## Mg2ZrRh4Ge (P4/mmm)
r²SCAN results
intensity reflection coefficient at 450 nm: 51 %
intensity reflection coefficient at 550 nm: 53 %
intensity reflection coefficient at 633 nm: 53 %
intensity reflection coefficient at 650 nm: 51 %